First-principles data

When a neutral In vacancy (site 2 of 2) in In4Ga2P3As3 [P-4m2] (24-atom cell) is calculated with r2SCAN, the average outward displacement of the defect's nearest neighbors is -0.476 Å and the greatest distance moved by any host atom is 1.229 Å.
When neutral Vac(W) in V₃W [P4/mmm] (32-atom cell) is calculated with r2SCAN, the average outward displacement of the defect's nearest neighbors is -0.116 Å and the greatest distance moved by any host atom is 0.117 Å.
When neutral V(As) (site 6 of 6) in Ga₅Al₃As₆Sb₂ [Pm] (32-atom cell) is calculated with r2SCAN, the average outward displacement of the defect's nearest neighbors is -0.169 Å and the greatest distance moved by any host atom is 0.738 Å.
When neutral V(Sb) (4-fold site) in BaCu₂Sb₂ [P4/nmm] (30-atom cell) is calculated with r2SCAN, the average outward displacement of the defect's nearest neighbors is 0.165 Å and the greatest distance moved by any host atom is 0.182 Å.
When a neutral Sb vacancy (4-fold site) in La2Pd4AuSb3 [P-4m2] (30-atom cell) is calculated with PBEsol, the average outward displacement of the defect's nearest neighbors is -0.842 Å and the greatest distance moved by any host atom is 1.466 Å.
When neutral V(Te) in AgCuIn₂Se₂Te₂ [C2] (32-atom cell) is calculated with r2SCAN, the average outward displacement of the defect's nearest neighbors is -0.381 Å and the greatest distance moved by any host atom is 1.197 Å.
We ran r2SCAN on neutral V(Rh) in Fe₂Ir₉Rh [P4/mmm] (48-atom cell) and found that its average outward displacement of the defect's nearest neighbors is -0.041 Å and its greatest distance moved by any host atom is 0.046 Å.
We ran r2SCAN on neutral V(Ni) in NiAl₅ [I4/mcm] (48-atom cell) and found that its average outward displacement of the defect's nearest neighbors is -0.012 Å and its greatest distance moved by any host atom is 0.051 Å.
When a neutral Ni vacancy (site 2 of 7) in CoNi14Cu [Amm2] (48-atom cell) is calculated with PBEsol, the average outward displacement of the defect's nearest neighbors is -0.030 Å and the greatest distance moved by any host atom is 0.036 Å.
When a neutral Ag vacancy (site 3 of 3) in NiAg3In6 [P3m1] (30-atom cell) is calculated with r2SCAN, the average outward displacement of the defect's nearest neighbors is -0.092 Å and the greatest distance moved by any host atom is 0.271 Å.
We ran r2SCAN on neutral V(Cu) (site 1 of 5) in Ti₆Cu₅Al [P4mm] (48-atom cell) (remark: doubtful: the result may have an error that comes from the set-up or the analysis) and found that its average outward displacement of the defect's nearest neighbors is -0.052 Å.
We ran r2SCAN on neutral V(Ba) (12-fold site) in Ba₃Al₂Sn₃ [P2₁/m] (32-atom cell) and found that its average outward displacement of the defect's nearest neighbors is -0.024 Å and its greatest distance moved by any host atom is 0.319 Å.
When neutral V(Br) in SnClBr [Pnma] (24-atom cell) is calculated with r2SCAN+rVV10, the average outward displacement of the defect's nearest neighbors is -0.241 Å and the greatest distance moved by any host atom is 0.253 Å.
When neutral V(S) (site 3 of 3) in In₄Ga₄S₃Se₅ [P3m1] (48-atom cell) is calculated with rVV10, the average outward displacement of the defect's nearest neighbors is 0.452 Å and the greatest distance moved by any host atom is 2.270 Å.
We ran r2SCAN on neutral V(Au) in Rb₂KAu₃Bi₂ [R3̄m] (32-atom cell) (remark: doubtful: the cell, or its vacuum, may be too small for this result) and found that its average outward displacement of the defect's nearest neighbors is 0.349 Å and its greatest distance moved by any host atom is 0.657 Å.
We ran r2SCAN on neutral V(Zn) (site 4 of 6) in HgZn₆S₅Se₂ [R3m] (42-atom cell) and found that its average outward displacement of the defect's nearest neighbors is 0.013 Å and its greatest distance moved by any host atom is 0.121 Å.